{"compound": "Y2Ir3Zn", "space_group": "R-3m, #166", "method": "r²SCAN", "density of states at the Fermi energy including spin-orbit interaction [per eV per atom]": 0.79, "atomisation energy per atom including spin-orbit effects [eV atom⁻¹]": 5.58}
{"compound": "La2PtCuAu", "space_group": "P2_1/m, #11", "method": "r²SCAN", "density of states at the Fermi energy including spin-orbit interaction [per eV per atom]": 0.62}
{"compound": "Sr3In3Sn", "space_group": "C2/m, #12", "method": "r²SCAN", "density of states at the Fermi energy including spin-orbit interaction [per eV per atom]": 0.42}
{"compound": "Sc4Au3Sn", "space_group": "R-3m, #166", "method": "r²SCAN", "density of states at the Fermi energy including spin-orbit interaction [per eV per atom]": 0.53}
{"compound": "Ag6Au2Sb", "space_group": "Immm", "method": "r²SCAN", "density of states at the Fermi energy including spin-orbit interaction [per eV per atom]": 0.28}
{"compound": "PuVCl6", "space_group": "C2/m, #12", "method": "r²SCAN+U+rVV10", "density of states at the Fermi energy including spin-orbit interaction [per eV per atom]": 0.44}
{"compound": "Ni2Sn3", "space_group": "P63/mmc", "method": "r²SCAN", "density of states at the Fermi energy including spin-orbit interaction [per eV per atom]": 0.32}
{"compound": "Fe3PtAl4", "space_group": "Pmmm, #47", "method": "r²SCAN", "density of states at the Fermi energy including spin-orbit interaction [per eV per atom]": 0.25, "atomisation energy per atom including spin-orbit effects [eV atom⁻¹]": 4.60}
{"compound": "ScPtCuAu", "space_group": "I-4m2, #119", "method": "r²SCAN", "density of states at the Fermi energy including spin-orbit interaction [per eV per atom]": 0.37}
{"compound": "MgHfRhCu", "space_group": "F-43m, #216", "method": "r²SCAN", "density of states at the Fermi energy including spin-orbit interaction [per eV per atom]": 0.63, "atomisation energy per atom including spin-orbit effects [eV atom⁻¹]": 4.68}
{"compound": "Ca3PuTi4O12", "space_group": "Pm, #6", "method": "r²SCAN+U", "density of states at the Fermi energy including spin-orbit interaction [per eV per atom]": 0.18}
{"compound": "TiTaNi14", "space_group": "P4/mmm, #123", "method": "r²SCAN", "density of states at the Fermi energy including spin-orbit interaction [per eV per atom]": 0.76, "atomisation energy per atom including spin-orbit effects [eV atom⁻¹]": 4.92}
{"compound": "Y12Ru6Sn", "space_group": "Im-3, #204", "method": "r²SCAN", "density of states at the Fermi energy including spin-orbit interaction [per eV per atom]": 0.71}
{"compound": "Ti6IrCu", "space_group": "I4/mmm", "method": "r²SCAN", "density of states at the Fermi energy including spin-orbit interaction [per eV per atom]": 0.98, "atomisation energy per atom including spin-orbit effects [eV atom⁻¹]": 5.08}
{"compound": "NiPd5Te", "space_group": "P4/mmm, #123", "method": "r²SCAN", "density of states at the Fermi energy including spin-orbit interaction [per eV per atom]": 0.38}
{"compound": "La2Te", "space_group": "Cmcm", "method": "r²SCAN+rVV10", "density of states at the Fermi energy including spin-orbit interaction [per eV per atom]": 0.87}
{"compound": "UTe2Br", "space_group": "C2/m, #12", "method": "r²SCAN+rVV10", "density of states at the Fermi energy including spin-orbit interaction [per eV per atom]": 0.37}
{"compound": "Pd4AuAl", "space_group": "Cmmm, #65", "method": "r²SCAN", "density of states at the Fermi energy including spin-orbit interaction [per eV per atom]": 0.35}
{"compound": "Sc7Sn3", "space_group": "Immm, #71", "method": "r²SCAN", "density of states at the Fermi energy including spin-orbit interaction [per eV per atom]": 0.66}
{"compound": "YSc2Au3", "space_group": "P4/mmm", "method": "r²SCAN", "density of states at the Fermi energy including spin-orbit interaction [per eV per atom]": 0.66}
{"compound": "Sc2HfRh5B2", "space_group": "P4/mbm, #127", "method": "r²SCAN", "density of states at the Fermi energy including spin-orbit interaction [per eV per atom]": 0.19, "atomisation energy per atom including spin-orbit effects [eV atom⁻¹]": 6.21}
{"compound": "Hf6RuGa2", "space_group": "P-62m, #189", "method": "r²SCAN", "density of states at the Fermi energy including spin-orbit interaction [per eV per atom]": 0.92}
{"compound": "Hf4Ti2C3P3", "space_group": "C2/c, #15", "method": "r²SCAN", "density of states at the Fermi energy including spin-orbit interaction [per eV per atom]": 0.46, "atomisation energy per atom including spin-orbit effects [eV atom⁻¹]": 6.71}
{"compound": "Au2Bi3", "space_group": "P2_1/m, #11", "method": "r²SCAN+rVV10", "density of states at the Fermi energy including spin-orbit interaction [per eV per atom]": 0.42}
{"compound": "Hf8C5N3", "space_group": "R-3m, #166", "method": "r²SCAN", "density of states at the Fermi energy including spin-orbit interaction [per eV per atom]": 0.20, "atomisation energy per atom including spin-orbit effects [eV atom⁻¹]": 7.74}
{"compound": "La2ScNiIr2Sn3", "space_group": "Amm2", "method": "r²SCAN", "density of states at the Fermi energy including spin-orbit interaction [per eV per atom]": 0.46}
{"compound": "Hf4TlInC2", "space_group": "P-6m2", "method": "r²SCAN", "density of states at the Fermi energy including spin-orbit interaction [per eV per atom]": 0.23}
{"compound": "NbAgAu2", "space_group": "P4/mmm, #123", "method": "r²SCAN", "density of states at the Fermi energy including spin-orbit interaction [per eV per atom]": 0.62}
{"compound": "Cu2GeTe2", "space_group": "C2/c, #15", "method": "r²SCAN+rVV10", "density of states at the Fermi energy including spin-orbit interaction [per eV per atom]": 0.015}
{"compound": "TlCuF4", "space_group": "I4/mcm, #140", "method": "r²SCAN", "density of states at the Fermi energy including spin-orbit interaction [per eV per atom]": 0.20}
{"compound": "Ti6Sn2C", "space_group": "P-3m1, #164", "method": "r²SCAN", "density of states at the Fermi energy including spin-orbit interaction [per eV per atom]": 0.57}
{"compound": "Mo2CoPt8", "space_group": "C2/m", "method": "r²SCAN", "density of states at the Fermi energy including spin-orbit interaction [per eV per atom]": 0.79}